Calculated properties

[r2SCAN+rVV10 with HSE06 band edges] Ga2TeSe2 (I41md), V(Se): trap level Et − Ev (+2/0) = 0.30 eV, trap depth Ec − Et (+2/0) = 2.22 eV, trap level Et − Ev (0/-1) = 1.64 eV, trap depth Ec − Et (0/-1) = 0.88 eV, trap level Et − Ev (-1/-2) = 1.73 eV, trap depth Ec − Et (-1/-2) = 0.80 eV